First-principles data

At the r2SCAN+rVV10 level, the (Cd_In + In_Cd) defect complex in CdInPS [R3m] (charge: 0) shows an energy to exchange two nearby atoms of 0.59 eV. According to DFT-r2SCAN, the (Nb_Te + Te_Nb) defect complex in A15 Nb3Te (charge: 0) has an energy to exchange two nearby atoms of 2.03 eV. At the DFT-r2SCAN level, the (Ge_Ru + Ru_Ge) defect complex in La2Ru3Ge5 [Ibam] (charge: 0) shows an energy to exchange two nearby atoms of 1.85 eV. According to DFT-r2SCAN, the (Re_Tm + Tm_Re) defect complex in TmRe2 [P63/mmc] (charge: 0) has an energy to exchange two nearby atoms of 4.10 eV. At the DFT-r2SCAN level, the (B_Si + Si_B) defect complex in stillwellite-type LaSiBO5 [P31] (charge: 0) shows an energy to exchange two nearby atoms of 1.49 eV. According to r2SCAN+rVV10, the (Sr_Te + Te_Sr) defect complex in Sr4Te3S [P2/c] (charge: 0) (remark: ends as another defect, in which an exchanged atom lies far from the site that it was given) has an energy to exchange two nearby atoms of 9.15 eV. At the DFT-r2SCAN level, B and C on each other's sites in B13C2 [R-3m] (charge: 0) shows an energy to exchange two nearby atoms of 0.45 eV.